Computed values

## cubic AuNb6Pt in Pm-3, #200
LDA results
unit cell volume: 133.7 Å³
number of atoms in the cell: 8
volume per atom: 16.71 Å³

## Aurivillius-phase Bi2O9SrTa2 in Cmc21, #36
r²SCAN results
unit cell volume (56 atoms): 775.6 Å³

## rhombohedral Ag3C6LiNa2 in R32, #155
PET-OMat-S+D3(BJ) (machine-learned potential) results
unit cell volume (hexagonal axes, 36 atoms): 693.2 Å³
volume per atom: 19.25 Å³

## VZnC in P-3
r²SCAN results
unit cell volume (72 atoms): 848.2 Å³

## trigonal CaCu2Pb2Sc in P-3m1, #164
HSE results
unit cell volume (Z = 1): 134.2 Å³

## trigonal AgCl2Cu in P3m1, #156
GFN1-xTB (tight binding) results
unit cell volume (4 atoms): 94.78 Å³
volume per atom: 23.69 Å³

## monoclinic Li4O4Si in C2, #5
r²SCAN results
unit cell volume (Z = 2): 163.6 Å³

## trigonal CGe5 in P3m1, #156
MS-PBEl results
unit cell volume (Z = 1): 115.7 Å³